First-principles data

C13H21NO2 in P-1, #2 was studied in r²SCAN+rVV10, where its elastic constant (C11) equals 22.4 GPa, its elastic constant (C12) equals 6.2 GPa, its elastic constant (C13) equals 11.0 GPa, its elastic constant (C22) equals 16.7 GPa, its elastic constant (C23) equals 9.0 GPa and its elastic constant (C33) equals 28.2 GPa.
Within r²SCAN, Rh5Sb in Cmmm, #65 is found to have an elastic constant (C11) of 342 GPa, an elastic constant (C12) of 200 GPa, an elastic constant (C13) of 191 GPa, an elastic constant (C22) of 333 GPa, an elastic constant (C23) of 190 GPa and an elastic constant (C33) of 346 GPa.
Within r²SCAN, ScZrGa in P63/mmc is found to have an elastic constant (C11) of 155 GPa, an elastic constant (C12) of 87.1 GPa, an elastic constant (C13) of 45.8 GPa, an elastic constant (C33) of 155 GPa and an elastic constant (C44) of 60.8 GPa.
Zr4Rh7Si6 in Im-3m was studied in r²SCAN, where its elastic constant (C11) equals 306 GPa, its elastic constant (C12) equals 144 GPa and its elastic constant (C44) equals 124 GPa.
Within r²SCAN+rVV10, AuSbSe3 in C2/m, #12 is found to have an elastic constant (C46) of -7.8 GPa.
V4Au2CN in P-3m1, #164 was studied in r²SCAN, where its elastic constant (C11) equals 325 GPa, its elastic constant (C12) equals 118 GPa, its elastic constant (C13) equals 132 GPa, its elastic constant (C33) equals 326 GPa, its elastic constant (C44) equals 72.8 GPa and its elastic constant (C14) equals -6.2 GPa.
Ba3Zn2In4 in C2/m, #12 was studied in r²SCAN, where its elastic constant (C11) equals 65.5 GPa, its elastic constant (C12) equals 21.6 GPa, its elastic constant (C13) equals 11.0 GPa, its elastic constant (C22) equals 72.6 GPa, its elastic constant (C23) equals 19.0 GPa and its elastic constant (C33) equals 61.9 GPa.
Within r²SCAN+U, Sr2V3O8 in C2/m is found to have an elastic constant (C46) of 7.5 GPa.